Computed values

Ho2Pd3Sb2 (Pn-3m) / DFT (r2SCAN) (remark: 4f moments left out) / total magnetic moment: 0.00 μB per formula unit
La3N3O4Ti2 (I-4m2) / hybrid DFT (HSE06) / total magnetic moment: 0.00 μB per formula unit
Re4STe7 (P3m1) / MS2 (remark: doubtful; another spin order may be lower) / total magnetic moment: 2.32 μB per formula unit
AlCl5NP (P-1) / r2SCAN+rVV10 / total magnetic moment: 0.00 μB per formula unit
CuNi7 (Fm-3m) / OFR2 / total magnetic moment: 3.93 μB per formula unit
URh2B2C (I4/mmm) / DFT (r2SCAN) (remark: the magnetic order is undecided) / total magnetic moment: 0.00 μB per formula unit
NdSbTi5 (I4mm) / DFT (r2SCAN) (remark: 4f moments left out) / total magnetic moment: 0.00 μB per formula unit
BaFeO6Sb2 (R3) / LDA+U (remark: another spin order may be lower) / total magnetic moment: 4.0 μB per formula unit